Computed values

monoclinic FePt<sub>3</sub>Sb<sub>8</sub> (#10) by r²SCAN -> logarithmic volume derivative of the magnetic moment 3.75, bulk modulus (K) 101 GPa
trigonal Sc<sub>3</sub>Zr<sub>5</sub>N (#156), start: r²SCAN by G0W0 from r²SCAN -> G0W0 electron lifetime at 2 eV 4.2 fs, electron λ<sub>inel</sub> (2 eV, G₀W₀) 0.7 nm, inelastic lifetime τ of 2 eV holes in the G0W0 approximation 1.8 fs, inelastic scattering length of holes at 2 eV in the G0W0 approximation 0.4 nm, electron λ<sub>inel</sub> (5 eV, G₀W₀) 0.2 nm
K2PtF8 (C2/m) by r²SCAN -> E_above_hull 37 meV per atom, cohesive energy (E<sub>coh</sub>) 3.24 eV atom⁻¹, mass per unit volume 3.58 g cm⁻³, ΔH<sub>f</sub> (incl. SOC) -1.960 eV atom⁻¹
hexagonal ZrPdCuAl (#186) by r²SCAN -> L* value 74, CIE a* -2, b* -4, C* value in CIELAB color space 5
tetragonal Sc<sub>5</sub>Ru<sub>4</sub>Ga (#123) by r²SCAN -> V<sub>zz</sub> at the Ga nucleus -2.71 ×10²¹ V/m², Ga-site field-gradient asymmetry parameter 0.00, magnitude of the Ga quadrupole coupling constant 11.2 MHz, max. NQR freq. (Ga) 5.60 MHz
rhombohedral YBi<sub>3</sub>O<sub>6</sub> (#148) by r²SCAN -> magnetic moment per atom 0.00 Bohr magnetons per atom
HfNb2Ir (F-43m) by r²SCAN -> heat of formation -0.45 eV atom⁻¹
tetragonal Sr<sub>5</sub>Ga<sub>2</sub>Ge (#140) by r²SCAN -> distance between nearest gallium atoms 2.45 Å, Sr–Ga nearest-neighbor distance 3.36 Å, Sr–Ge nearest-neighbor distance 3.47 Å
tetragonal KMnCl<sub>3</sub> (#140), neutral vacant Mn site, 30-atom simulation cell, with respect to the elemental phases by GGA-PBEsol -> formation energy E<sub>f</sub> 1.47 eV
cubic Am<sub>2</sub>Ge<sub>2</sub>O<sub>7</sub> (#227) by r²SCAN -> conduction-band effective mass 5.30 m_0
melt-quenched amorphous Si<sub>0.55</sub>Ca<sub>0.37</sub>Ti<sub>0.08</sub>O<sub>1.63</sub> by r²SCAN+rVV10 (remark: a learned potential made the glass) -> mean Z*_Ca 2.37 e, mean Z*_O -1.80 e, mean Z*_Si 3.16 e, mean Z*_Ti 3.88 e
rhombohedral Sr<sub>2</sub>Mg<sub>17</sub> (#166) by r²SCAN -> volume-normalised absorption cross-section of a small spherical particle in water over 400–700 nm 9.8 μm²/μm³, volume-normalised absorption cross-section of a small spherical particle in water over 700–1350 nm 2.5 μm²/μm³
monoclinic PbZnUO<sub>5</sub> (#15) by HSE -> calculated VBM–CBM gap 3.61 eV
cubic Rb<sub>2</sub>PbMgF<sub>6</sub> (#225) by r²SCAN shifted to the HSE06 gap -> refractive index in the long-wavelength limit 1.56, high-frequency dielectric constant ε<sub>∞</sub> 2.42, refractive index at 589 nm 1.57, Abbe no. 51, optical absorption edge at 1 μm⁻¹ (direct transitions only) 6.74 eV, calculated onset energy in excess of the band gap E<sub>g</sub> 0.15 eV
cubic AgTeF<sub>6</sub> (#225), +1.6% (111) biaxial strain by r²SCAN -> softest optical mode frequency at q = 0 (negative if unstable) 30.64 1/cm
tetragonal BaAg<sub>2</sub>Sb<sub>2</sub> (#129) by r²SCAN+rVV10 -> spectral width of the indefinite-permittivity range 0.56 eV, average interband ε₂ between 800 and 2500 nm 11